Calculated properties

delta-AuSn [P63/mmc] / GGA-PBE / unit-cell volume (4 atoms) 95.48 Å³
LiGeSe [P-3m1] / r2SCAN+rVV10 / unit-cell volume (6 atoms) 132.8 Å³